First-principles data

## Ti3CN2 in Immm
PET-OMAD-S (machine-learned potential) results
unit cell volume: 113.5 Å³
number of atoms in the cell: 12

## I3InSn in Pnma, No. 62
r2SCAN+rVV10 results
cell volume: 791.2 Å³
number of formula units Z: 4

## Al3Ca2Pd in R-3m, No. 166
GGA-PBEsol results
cell volume (hexagonal axes, Z = 3): 355.0 Å³

## Mn3Nb2O10 in P42/mnm, No. 136
r2SCAN+U results
conventional cell volume (30 atoms): 322.5 Å³

## BrH3Sr2 in P-3m1, No. 164
GGA-PBEsol results
conventional cell volume: 103.8 Å³
number of atoms in the cell: 6

## C15 Cr2Nb in Fd-3m, No. 227
HSEsol results
volume of the unit cell: 317.5 Å³
number of atoms in the cell: 24

## CMo2Sn in R3m, No. 160
GGA-PBEsol results
conventional cell volume (hexagonal axes): 173.5 Å³
number of atoms in the cell: 12
volume per atom: 14.46 Å³

## Cu3Au-type PbPt3
CHGNet 0.3.0 (machine-learned potential) results
unit cell volume: 70.59 Å³
number of atoms in the cell: 4